DFT results

Calculations on Mn$_2$Fe$_4$Ga$_2$C [No. 123] with r²SCAN yield a mean Mn Bader volume of 10.8 Å³, a mean Fe Bader volume of 11.8 Å³, a mean Ga Bader volume of 15.0 Å³ and a mean C Bader volume of 9.9 Å³.

Calculations on MgPd$_6$Sn [No. 123] with r²SCAN yield a N(E$_F$) of 0.73 per eV per atom.

Calculations on La$_4$ZnTe$_3$ [No. 65] with r2SCAN+rVV10 yield a shear modulus μ of 27 GPa and a tensile modulus of 69 GPa.

With r²SCAN, we obtain for Cd$_3$O$_2$F$_2$ [No. 14] a VB1–VB2 splitting of 0.00 eV.

With HSE06, we obtain for C14H8AgN5 [C2/c] a calculated E$_g$ of 2.72 eV.

With DD-RSH-CAM, we obtain for interstitial P in NaZnP [P4/nmm] a (+/-) defect level above the top of the valence band of 0.96 eV and a (+/-) defect level below the bottom of the conduction band of 1.19 eV.

Calculations on Ti$_2$SnSSe$_5$ [No. 156] with r2SCAN+D3(BJ) (remark: without LO-TO splitting) yield a maximum zone-center phonon frequency (no LO-TO splitting) of 329 cm⁻¹.

Calculations on Y$_7$Ru$_2$Te$_2$ [No. 44] with r²SCAN yield a local magnetic moment on Ru of 0.04 Bohr magnetons.